Formula & Space group & Method & Remark & Result \\
\hline
AgInTe2 & I-42d & N12-SX & - & volume of the conventional unit cell 546.4 Å³; number of atoms in the cell 16 \\
hexagonal Fe$_{9}$Ga$_{2}$Ge$_{3}$Te$_{8}$ & P$\bar{6}$m2 & r2SCAN & - & volume of the conventional unit cell (Z = 1) 491.7 Å³; volume per atom 22.35 Å³ \\
orthorhombic Fe-Ga compound Fe$_{5}$Ga & Cmmm & r2SCAN & - & unit-cell volume 145.1 Å³; number of formula units Z 2 \\
trigonal Sn$_{3}$SiO$_{8}$ & P3 & r2SCAN-L & - & cell volume V 256.4 Å³; number of formula units Z 1 \\
hexagonal RbAg$_{5}$S$_{3}$ (rubidium silver sulfide) & P$\bar{6}$2c & r2SCAN & - & volume of the unit cell (54 atoms) 1274 Å³ \\
orthorhombic Fe-Pt-Mn compound Fe$_{5}$Pt$_{6}$Mn & Cmmm & PET-OMat-S (machine-learned potential) & - & conventional cell volume 339.4 Å³; number of formula units Z 2 \\
cubic Li$_{2}$BiNbO$_{6}$ (lithium bismuth niobium oxide) & Fm$\bar{3}$m & revTPSS & - & unit cell volume 536.4 Å³; number of atoms in the cell 40; volume per atom 13.41 Å³ \\
cubic Zn$_{4}$Se$_{3}$O & P$\bar{4}$3m & PBEsol & - & volume of the unit cell 154.6 Å³; number of atoms in the cell 8; volume per atom 19.33 Å³ \\
tetragonal Sc-Ti-Cr compound ScTiCr$_{4}$ & I$\bar{4}$m2 & r2SCAN & - & unit-cell volume (12 atoms) 186.6 Å³; volume per atom 15.55 Å³ \\
tetragonal Ag$_{2}$BeSiTe$_{4}$ & I$\bar{4}$2m & r2SCAN+rVV10 & - & conventional cell volume 444.6 Å³; number of formula units Z 2 \\
SrTi2Pt2 & I4/mmm & PET-OMat-S (machine-learned potential) & - & conventional cell volume (10 atoms) 212.9 Å³; volume per atom 21.29 Å³ \\
cubic FeGeNi$_{4}$O$_{8}$ & F$\bar{4}$3m & PBE & not the ground state & volume of the conventional unit cell 575.4 Å³; number of formula units Z 4; volume per atom 10.28 Å³ \\
monoclinic Ru-Cu-Al compound Ru$_{3}$Cu$_{2}$Al$_{5}$ & P2/m & PBEsol & - & unit cell volume (Z = 1) 130.7 Å³; volume per atom 13.07 Å³ \\
tetragonal Cs$_{3}$MnCl$_{6}$ (cesium manganese chloride) & I4/mmm & r2SCAN+U+rVV10 & - & unit-cell volume 695.8 Å³; number of formula units Z 2; volume per atom 34.79 Å³ \\
tetragonal Y$_{2}$O$_{2}$BrI & P4mm & LDA & - & volume of the conventional unit cell 123.5 Å³; number of atoms in the cell 6 \\
tetragonal Y$_{2}$Se$_{2}$Te & I$\bar{4}$m2 & PBEsol & - & unit cell volume (10 atoms) 329.0 Å³; volume per atom 32.90 Å³ \\
tetragonal In$_{4}$P$_{2}$AsSb & P$\bar{4}$m2 & GFN1-xTB (tight binding) & - & cell volume 229.2 Å³; number of formula units Z 1; volume per atom 28.65 Å³ \\
monoclinic Mg-Ir-Ga compound Mg$_{2}$Ir$_{2}$Ga$_{3}$ & C2/m & PET-OMat-S (machine-learned potential) & - & unit cell volume 243.4 Å³; number of atoms in the cell 14 \\
monoclinic Zr-Ta-Ru-Ga compound ZrTa$_{5}$Ru$_{8}$Ga$_{2}$ & P2/m & r2SCAN & - & cell volume V 244.8 Å³; number of formula units Z 1 \\
tetragonal Lu$_{2}$MgHfN$_{4}$ (lutetium magnesium hafnium nitride) & I4/mmm & r2SCAN & - & unit cell volume (Z = 2) 197.1 Å³ \\
ZnHgSeTe & P3m1 & r2SCAN & - & conventional cell volume 115.6 Å³; number of formula units Z 1 \\
Cs8Bi2S & Immm & r2SCAN+rVV10 & - & unit cell volume (Z = 2) 1062 Å³ \\
bismuth-I & - & PBEsol & - & unit cell volume (hexagonal axes, 6 atoms) 206.3 Å³ \\
CoRuCl6 & C2 & r2SCAN+U & - & unit cell volume 394.4 Å³; number of formula units Z 2 \\